DFT results

r2SCAN0 predicts that CuNb3O8 (copper niobium oxide) (P2_1/c, #14) has a volume of the unit cell (48 atoms) of 554.4 Å³.
DFT-PBE predicts that the Cu-Al compound CuAl5 (P-3m1, #164) has a cell volume (12 atoms) of 188.3 Å³.
DFT (r2SCAN) predicts that the Ta-Ti-Co compound Ta2TiCo9 (R3m, #160) has a cell volume V (hexagonal axes, 36 atoms) of 414.4 Å³ and a volume per atom of 11.51 Å³.
DFT-PBEsol gives Mg4Te3O (P-43m, #215) a volume of the unit cell (8 atoms) of 208.1 Å³.
DFT (r2SCAN) gives TaMoN2 (tantalum molybdenum nitride) (P-6m2, #187) a conventional cell volume of 41.79 Å³, a number of atoms in the cell of 4 and a volume per atom of 10.45 Å³.
MACE-MPA-0+D3(BJ) (machine-learned potential) predicts that HgIn2Te4 (mercury indium telluride) (C2, #5) has a unit-cell volume of 487.4 Å³ and a number of atoms in the cell of 14.
DFT (r2SCAN) gives IrNiCuAl2Ga (I4mm) a conventional cell volume of 307.1 Å³ and a number of atoms in the cell of 24.
DFT (r2SCAN) gives Mo2CSi (P-6m2) a cell volume of 49.92 Å³ and a number of formula units Z of 1.
MS0 gives ZrO2 (P42/nmc) a conventional cell volume (6 atoms) of 68.36 Å³.
r2SCAN+D4 gives ScTe3 (scandium telluride) (P3m1, #156) a unit cell volume of 375.8 Å³ and a number of atoms in the cell of 12.
DFT (r2SCAN) gives Ti3IrH4 (titanium iridium hydride) (R32, #155) a unit-cell volume (hexagonal axes) of 434.4 Å³ and a number of atoms in the cell of 48.
SevenNet-l3i5 (machine-learned potential) predicts that the Mn-Co-Pd-Ni compound MnCoPd3Ni3 (Pmm2, #25) has a volume of the unit cell of 103.5 Å³, a number of atoms in the cell of 8 and a volume per atom of 12.94 Å³.
GFN1-xTB (tight binding) gives SnGe2Si9 (P31m, #157) a unit cell volume (Z = 1) of 275.7 Å³.
r2SCAN+rVV10 predicts that In2SnBr6 (indium tin bromide) (P-1, #2) has a conventional cell volume of 323.0 Å³ and a number of formula units Z of 1.
SCAN predicts that Mg7Be16N15 (C2/m) has a volume of the unit cell (Z = 4) of 1145 Å³.
hybrid DFT (HSE06) predicts that SrMgO4 (strontium magnesium oxide) (C2, #5) has a unit cell volume of 147.3 Å³, a number of atoms in the cell of 12 and a volume per atom of 12.28 Å³.
MACE-MPA-0 (machine-learned potential) predicts that CrZn2Te3 (chromium zinc telluride) (Imm2, #44) has a volume of the conventional unit cell (Z = 2) of 367.7 Å³.
MACE-MPA-0 (machine-learned potential) gives HgZnSeTe (Pmn2_1, #31) a volume of the unit cell of 238.6 Å³, a number of formula units Z of 2 and a volume per atom of 29.82 Å³.
r2SCAN+U predicts that Ac2NiSnO6 (P21/c) has a volume of the unit cell of 270.0 Å³ and a number of atoms in the cell of 20.
rigid-ion Morse (force field) gives SrZrSi2O7 (C2, #5) a unit cell volume (22 atoms) of 287.7 Å³.
DFT (r2SCAN) predicts that the U-Pt-Sn compound UPtSn (P-62m, #189) has a cell volume V of 203.2 Å³ and a number of atoms in the cell of 9.
r2SCANh gives spinel Y2CdS4 (Fd-3m) a cell volume (Z = 8) of 1421 Å³.
DFT (r2SCAN) predicts that MoO3 (Pc) has a conventional cell volume (Z = 10) of 584.0 Å³.
MACE-MPA-0 (machine-learned potential) gives ordered Al0.25In0.75P (P-43m, #215) a cell volume V (8 atoms) of 200.0 Å³ and a volume per atom of 25.00 Å³.
SevenNet-0 (machine-learned potential) gives TiSb4 (titanium antimonide) (Cmmm, #65) a unit cell volume (Z = 2) of 257.1 Å³ and a volume per atom of 25.71 Å³.
DFT (r2SCAN) predicts that the Na-Li-Cd-Tl compound NaLi2CdTl2 (P4/mmm, #123) has a unit cell volume (Z = 1) of 130.7 Å³.
DFT (r2SCAN) predicts that TaMoVCrC2 (P4mm) has a cell volume of 68.65 Å³ and a number of atoms in the cell of 6.
HSEsol gives Mg4Cd11ZnTe16 (I-42m) a volume of the conventional unit cell of 2142 Å³ and a number of atoms in the cell of 64.
LDA+U gives TiS2 (titanium sulfide) (P4_2/mnm, #136) a conventional cell volume (6 atoms) of 114.4 Å³ and a volume per atom of 19.06 Å³.
rev-vdW-DF2 gives WTaRe2Te8 (tungsten tantalum rhenium telluride) (Imm2, #44) a volume of the unit cell (24 atoms) of 615.4 Å³.
DFT (r2SCAN) predicts that the La-Cu-Ag compound LaCu2Ag3 (P6/mmm, #191) has a unit-cell volume (6 atoms) of 114.0 Å³ and a volume per atom of 19.00 Å³.
DFT (r2SCAN) gives CsTiF4 (cesium titanium fluoride) (Cmmm, #65) a volume of the unit cell (Z = 8) of 921.6 Å³.